Task: estimate the r2SCAN result for ScNiB4 (Cmmm, No. 65).
Answer: volume of the conventional unit cell 209.3 Å³ and number of atoms in the cell 24

Task: estimate the r²SCAN+rVV10 result for zircon (ZrSiO4).
Answer: volume of the conventional unit cell (24 atoms) 261.1 Å³

Task: estimate the r2SCAN result for Y3Cu4Ga4 (Immm, No. 71).
Answer: volume of the conventional unit cell (22 atoms) 394.2 Å³ and volume per atom 17.92 Å³

Task: estimate the r2SCAN result for La4Ti5Te3O24 (P1, No. 1).
Answer: volume of the conventional unit cell (36 atoms) 481.0 Å³

Task: estimate the r²SCAN+D3(BJ)-ATM result for Mg2GeO4 (I-42d, No. 122).
Answer: volume of the conventional unit cell 335.3 Å³, number of formula units Z 4 and volume per atom 11.97 Å³

Task: estimate the r²SCAN+U result for Cu3FeTa3O12 (R-3, No. 148).
Answer: volume of the conventional unit cell (hexagonal axes) 633.8 Å³ and number of atoms in the cell 57

Q: What does r2SCAN give for PbSiO4 (I-4m2, No. 119)?
A: The volume of the conventional unit cell (Z = 2) is 145.3 Å³.

Task: estimate the r2SCAN result for Hf2CSi (Pmmn, No. 59).
Answer: volume of the conventional unit cell 125.0 Å³ and number of formula units Z 2

Q: What does PBEsol give for Sc2CdS4 (Fd-3m)?
A: The volume of the conventional unit cell is 1218 Å³, the number of atoms in the cell is 56 and the volume per atom is 21.75 Å³.

Task: estimate the r2SCAN result for Gd2Re3B6 (C2/c, No. 15).
Answer: volume of the conventional unit cell (Z = 4) 531.1 Å³

Task: estimate the PET-OMAD-S (machine-learned potential) result for HfSnS4 (Imma, No. 74).
Answer: volume of the conventional unit cell 544.0 Å³, number of formula units Z 4 and volume per atom 22.67 Å³

Task: estimate the PBE result for Ru4Ge3Si (R3, No. 146).
Answer: volume of the conventional unit cell (hexagonal axes, 24 atoms) 343.3 Å³ and volume per atom 14.31 Å³

Q: What does PET-OMat-S (machine-learned potential) give for MgNiTi4O8 (F-43m, No. 216)?
A: The volume of the conventional unit cell is 624.8 Å³, the number of atoms in the cell is 56 and the volume per atom is 11.16 Å³.

Task: estimate the r²SCAN+rVV10 result for C2H6Se2 (P2_12_12_1, No. 19).
Answer: volume of the conventional unit cell (40 atoms) 486.2 Å³

Task: estimate the r²SCAN+rVV10 result for Eu2HgTl (Fm-3m, No. 225).
Answer: volume of the conventional unit cell (16 atoms) 465.3 Å³ and volume per atom 29.08 Å³

Task: estimate the PET-OMat-S (machine-learned potential) result for Cd3Zn3TeS3Se2 (Cm, No. 8).
Answer: volume of the conventional unit cell (24 atoms) 618.4 Å³

Task: estimate the PBE result for Hf2TiVO8 (P2/m).
Answer: volume of the conventional unit cell 138.4 Å³, number of formula units Z 1 and volume per atom 11.53 Å³

Task: estimate the r2SCAN result for TaNb2W5 (Cmcm, No. 63).
Answer: volume of the conventional unit cell (32 atoms) 530.5 Å³

Q: What does PBEsol give for ZrWTe8 (P422)?
A: The volume of the conventional unit cell is 288.8 Å³, the number of atoms in the cell is 10 and the volume per atom is 28.88 Å³.

Q: What does r2SCAN give for Mg2BeZnS4 (R3m, No. 160)?
A: The volume of the conventional unit cell (hexagonal axes, Z = 6) is 948.8 Å³.

Q: What does rVV10 give for C10H12N2 (P2_1/c, No. 14)?
A: The volume of the conventional unit cell is 407.7 Å³ and the number of atoms in the cell is 48.

Q: What does HSE06 give for Mg3BeSe4 (I-42m)?
A: The volume of the conventional unit cell (16 atoms) is 381.0 Å³.

Task: estimate the r²SCAN+SOC result for V3Mo2Ru (P4/mmm).
Answer: volume of the conventional unit cell 83.97 Å³ and number of formula units Z 1

Q: What does r²SCAN+D3(BJ)-ATM give for Mg2BeS3 (Cc, No. 9)?
A: The volume of the conventional unit cell (24 atoms) is 464.6 Å³.

Task: estimate the r2SCAN result for SmRu4B4 (I4_1/acd, No. 142).
Answer: volume of the conventional unit cell 842.4 Å³ and number of atoms in the cell 72

Task: estimate the r2SCAN result for HfPt2Ga (P63/mmc).
Answer: volume of the conventional unit cell (8 atoms) 136.0 Å³

Q: What does r2SCAN give for Hf3Ru3SiAs2 (P-62m, No. 189)?
A: The volume of the conventional unit cell is 142.4 Å³ and the number of formula units Z is 1.

Task: estimate the r2SCAN result for Cs2WO4 (Pnma, No. 62).
Answer: volume of the conventional unit cell (28 atoms) 657.4 Å³

Task: estimate the r2SCAN result for Nb2VB6 (P6/mmm, No. 191).
Answer: volume of the conventional unit cell (9 atoms) 78.66 Å³ and volume per atom 8.740 Å³

Task: estimate the r2SCAN result for zinc-blende ZnS (F-43m).
Answer: volume of the conventional unit cell (8 atoms) 156.3 Å³

Task: estimate the r²SCAN+rVV10 result for Zr5RuSn2 (I4/mcm, No. 140).
Answer: volume of the conventional unit cell 694.4 Å³ and number of formula units Z 4

Q: What does r²SCAN+rVV10 give for Cs2Bi2ZnSe5 (Pnma, No. 62)?
A: The volume of the conventional unit cell is 1304 Å³ and the number of formula units Z is 4.